Simulation summary

crystal & symmetry & method & mixing energy relative to AgCd$_{2}$AlO$_{4}$ and AgMn$_{2}$AlO$_{4}$ in the I$\bar{4}$2m structure [meV/atom] & ν (Hill average) \\
\hline
AlCdMnAgO$_{4}$ & #82 & DFT (PBEsol) & -14.42 & 0.440 \\